Computed values

rhombohedral Bi2Te3 in R-3m, Te on Bi's site, in the growth that favours it most by r2SCAN+rVV10 with HSE06 band edges -> formation energy for E$_F$ in the middle of the band gap 0.57 eV
melt-quenched amorphous O$_{60}$La$_{20}$Al$_{20}$, O-site H (H$_{\mathrm{O}}$), mean over sites, Fermi level at the valence band's top, against H2 molecules and O2 molecules by DFT-HSE06 (remark: this method failed its lab check; a learned potential made the glass) -> E$_{form}$ for charge state +1 1.10 eV
CoCrV$_4$O$_{12}$ in #1 by r2SCAN+U -> magnetic ordering temperature in the mean-field approximation 150 K, paramagnetic Curie–Weiss temperature 45 K
LaHfTaIr$_2$ in #119 by DFT-r2SCAN -> L* 76, CIE a* -1, color parameter b* 7, C*$_{ab}$ 7
Ba$_2$Cu$_2$GaF$_{12}$ in #2 by DFT-r2SCAN -> average atomic basin volume of barium from Bader analysis 23.3 Å^3, average atomic basin volume of copper from Bader analysis 7.6 Å^3, average atomic basin volume of gallium from Bader analysis 6.4 Å^3, average atomic basin volume of fluorine from Bader analysis 12.9 Å^3
BaMgAl3 in I-4m2, +2% uniaxial strain along [100], other dimensions held by SevenNet-l3i5 (machine-learned potential) -> lowest zone-center optical phonon frequency (negative if imaginary) 81.47 cm^-1
LiSrCuF6 in P312, +0.75% uniaxial strain along [1-100] by DFT-r2SCAN -> calculated VBM–CBM gap 2.11 eV
PdGeS3 in C2/m by r2SCAN+rVV10 -> effective electron mass in the b direction 0.35 mₑ, electron effective mass m$_e$* at 4° from the (001) normal 0.44 mₑ, m$_e$* at 4° from a 2.2 mₑ
V(110)/rock salt-type BaO(001) stack by r2SCAN+rVV10 (remark: this method failed a lab check: a work of adhesion's change between two substrates) -> interface separation energy 1.50 J m⁻², W$_{adh}$ (upper limit 2 × metal surface energy) 1.50 J m⁻², angle of contact 119 deg
AgBiW$_2$O$_8$ in #82 by DFT-r2SCAN (remark: signs depend on the cell's orientation) -> piezoelectric strain coefficient d$_{14}$ -16.1 pC/N, piezoelectric strain coefficient d$_{15}$ -11.6 pC/N, piezoelectric strain coefficient d$_{31}$ 13.2 pC/N, piezoelectric strain coefficient d$_{36}$ -0.8 pC/N
La6MgGa in I4/mmm by DFT-r2SCAN -> V$_{zz}$(Mg) -0.72 ×10²¹ V/m², η of the EFG at Mg 0.00, abs(C$_Q$) for Mg 3.49 MHz, highest pure quadrupole resonance frequency of magnesium 1.05 MHz, V$_{zz}$(Ga) -1.64 ×10²¹ V/m², η of the EFG at Ga 0.00
ZnInCrSe$_4$ in #74 by DFT-r2SCAN -> distance to the convex hull 43 meV atom⁻¹, crystal binding energy relative to isolated atoms 3.26 eV atom⁻¹, mass density 5.68 g/cm³